Simulation summary

- OsZn15Sn16As24N8 [P1], (101) surface: r2SCAN surface energy γ 0.66 J m-2
- (101)-oriented Na4SiO4 surface [P-1]: r2SCAN surface energy γ 0.60 J m-2
- (100)-oriented Ca5Au2Tl4 surface [Pbam]: r2SCAN surface energy γ 0.74 J m-2
- LiBO2 [Pbcm], (001) surface: r2SCAN surface energy γ 0.06 J m-2
- TiRh3 [Pm-3m], (111) surface, 11.0 Å film: optB88-vdW (remark: doubtful: it includes the strain energy of another functional's geometry) surface energy γ 2.42 J m-2
- (110)-oriented Al8Ge surface [I4/mmm]: r2SCAN surface energy γ 0.91 J m-2
- (110)-oriented RhPtCu4 surface [P4/mmm], thickness t = 7.7 Å: WC (remark: doubtful: it includes the strain energy of another functional's geometry) surface energy γ 2.06 J m-2
- (11-20)-oriented Mn3Fe3Co surface [R3m], thickness t = 3.6 Å: PET-OMat-S (machine-learned potential) (remark: not the ground state) surface energy γ 2.67 J m-2
- (001)-oriented orthorhombic RhGe surface, thickness t = 6.5 Å: PBEsol surface energy γ 1.78 J m-2
- (100)-oriented NiCuP6 surface [Pn-3], treated as non-magnetic: r2SCAN surface energy γ 0.88 J m-2
- (001)-oriented CoPtP4 surface [P21/c], treated as non-magnetic: r2SCAN surface energy γ 1.25 J m-2
- (11-22)-oriented In3Sn10Bi3 surface [P-62m]: r2SCAN+rVV10 (remark: perhaps lowered by a distortion) surface energy γ 0.43 J m-2